Computed values

compound & symmetry & method & distance to the next conduction band of its spin [eV] & hole mass [m_e] & hole density of states mass [m_e] & effective density of valence states at 300 K [per cm³] & distance to the next valence band of its spin [eV] \\
\hline
FGdO₄S & Pnma, #62 & r2SCAN meta-GGA & 0.00 & 9.3 & 7.4 & 5.1e+20 & 0.00 \\
B₂F₁₀GdH & P2₁/m, #11 & r2SCAN meta-GGA & 0.01 & 7.0 & 9.7 & 7.6e+20 & 0.04 \\